DFT results

Rh3Cu6InSn2 in C2/m
functional: HISS
cell volume V: 342.6 Å³
number of formula units Z: 2
volume per atom: 14.27 Å³

K2HfO3 in Pnma
functional: PBEsol
volume of the unit cell: 417.1 Å³
number of atoms in the cell: 24

LiTiZnGa in Pmmm
functional: vdW-DF-cx
unit cell volume (4 atoms): 59.72 Å³

TiSiO4 (titanium orthosilicate) in Cmmm
functional: LDA
volume of the conventional unit cell (Z = 2): 107.4 Å³

MgRu2 in Fd-3m
functional: SevenNet-0 (machine-learned potential)
cell volume (Z = 8): 387.2 Å³
volume per atom: 16.14 Å³

CoSb2 (cobalt diantimonide) in I4/mcm
functional: MS-B86bl
cell volume V: 226.3 Å³
number of formula units Z: 4

Cu2Ta4O11 in C2/c
functional: r2SCAN+U
unit-cell volume (68 atoms): 835.7 Å³

delta-AuSn
functional: r2SCAN
unit-cell volume: 92.00 Å³
number of formula units Z: 2

MgMn7Cr4O16 in C2
functional: PBE+U
conventional cell volume (Z = 2): 636.7 Å³

BaSrSiS4 in P21/m
functional: r2SCAN+rVV10
volume of the unit cell (14 atoms): 356.2 Å³

Ba2LaNbO6 in R-3
functional: HSE06
volume of the unit cell (hexagonal axes): 481.6 Å³
number of formula units Z: 3

Lu2AsTe in R-3m
functional: PBE
conventional cell volume (hexagonal axes, Z = 3): 304.6 Å³

InGa2BSb4 in P3m1
functional: LDA
unit cell volume (Z = 1): 211.8 Å³

CsSc4Se6 in Pmm2
functional: r2SCAN
unit cell volume: 311.0 Å³
number of formula units Z: 1

Dy2MnSbO7 in Imma
functional: r2SCAN+U
volume of the unit cell (44 atoms): 534.2 Å³

Sr2La4Pd3Pt3 in I4/mmm
functional: r2SCAN
volume of the unit cell: 597.2 Å³
number of atoms in the cell: 24

La5Mg2N6 in P6_3/mmc
functional: r2SCAN
volume of the conventional unit cell (26 atoms): 440.4 Å³

Ta3TiW2C3 in P3m1
functional: r2SCAN
cell volume V: 118.8 Å³
number of atoms in the cell: 9

CaO2 in C2/c
functional: r2SCAN
unit cell volume: 149.0 Å³
number of formula units Z: 4

PtPdSe4 in P2_1/c
functional: r2SCAN+rVV10
unit cell volume: 269.5 Å³
number of atoms in the cell: 12
volume per atom: 22.46 Å³

MgCN2 (magnesium cyanamide) in C2/m
functional: PET-OMAD-S (machine-learned potential)
unit cell volume: 86.75 Å³
number of formula units Z: 2

NaSbSe2 in R-3m
functional: MACE-MPA-0 (machine-learned potential)
cell volume (hexagonal axes): 319.9 Å³
number of formula units Z: 3

Ba2Pd(AsO4)2 in C2/m
functional: r2SCAN
unit cell volume (Z = 2): 456.6 Å³

AgAu7 in Fm-3m
functional: PBE
cell volume: 573.7 Å³
number of atoms in the cell: 32

InSnBi in F-43m
functional: LDA
volume of the unit cell (Z = 4): 385.4 Å³

Sr3GeO in Pnma
functional: r2SCAN
cell volume: 515.8 Å³
number of formula units Z: 4
volume per atom: 25.79 Å³

HfTa2Cu in P4/mmm
functional: HSE06
volume of the conventional unit cell (4 atoms): 70.57 Å³

SrCa(O2)2 in P2_1/c
functional: HSEsol
unit cell volume: 312.5 Å³
number of atoms in the cell: 24

Ta3Se4 in P63/m
functional: PET-OMat-S (machine-learned potential)
unit-cell volume: 308.0 Å³
number of formula units Z: 2

Cd4SnS3Te2 in R3m
functional: r2SCAN+rVV10
cell volume (hexagonal axes, 30 atoms): 714.1 Å³
volume per atom: 23.80 Å³

CsKPb2Cl6 in R3
functional: r2SCAN+rVV10
conventional cell volume (hexagonal axes): 1011 Å³
number of formula units Z: 3

SnWO5 in Pmc2_1
functional: PBE
volume of the unit cell (Z = 2): 253.6 Å³